DFT results

Compound & Symmetry & Functional & Result \\
\hline
SrV₂Sb₂ & I4/mmm & DFT (r2SCAN) & largest atomic moment 2.05 μB; magnetisation 0.00 T; size of the spin polarisation at Fermi level 0.0 %; lead of parallel spins over the best other order -235 meV per magnetic atom \\
CoFeVO₄ & Imma & r2SCAN+U & largest atomic moment 3.72 μB; magnetisation 0.00 T; lead of parallel spins over the best other order -150 meV per magnetic atom \\
Pa2CuGa6 & Fm-3m & DFT (r2SCAN) & largest atomic moment 0.67 μB; magnetisation 0.13 T; size of the spin polarisation at Fermi level 38 %; lead of parallel spins over the best other order 7 meV per magnetic atom \\
Eu4IrPt3 & Pmm2 & DFT (r2SCAN) & largest atomic moment 6.69 μB; magnetisation 1.63 T; size of the spin polarisation at Fermi level 91 %; lead of parallel spins over the best other order 8 meV per magnetic atom \\